With r2SCAN+rVV10, we obtain for Fr2SnAt2Cl2 (I4/mmm) an occupied Cl 3p band centre relative to the VBM of -3.59 eV.

Calculations on Ag2SnTe3 (Cc) with r2SCAN+rVV10 yield an occupied Te 5s band centre relative to the VBM of -11.50 eV, a tellurium 5p occupation number per atom of 4.5 and an occupied Te 5p band centre relative to the VBM of -2.89 eV.